Formula & Symmetry & Method & Optical absorption per unit volume of a small spherical particle in water between 400 and 700 nm [μm²/μm³] & Optical absorption per unit volume of a small spherical particle in water between 700 and 1350 nm [μm²/μm³] \\
\hline
SrMgIn$_{4}$ & Immm & r2SCAN & 10 & 3.6 \\
CaBi$_{3}$ & P$\bar{1}$ & r2SCAN+rVV10 & 13 & 3.8 \\